Calculated properties

Task: estimate the HSE06 result for Nb7V8AsO32 (P1) (remark: the magnetic order is undecided).
Answer: net moment 8.00 μB/formula unit

Task: estimate the r2SCAN result for Na2AuTl (P63/mmc).
Answer: net magnetic moment 0.00 μB/formula unit

Q: What does PBE give for BaMn₄Sb₁₂ (Im-3, #204) (remark: other calculations of this phase find no net moment)?
A: The magnetic moment is 6.00 μB per formula unit.

Task: estimate the PBEsol result for Ba₂O₆PbRu (C2/m, #12) (remark: another spin order may be lower).
Answer: total spin moment per formula unit 1.48 μB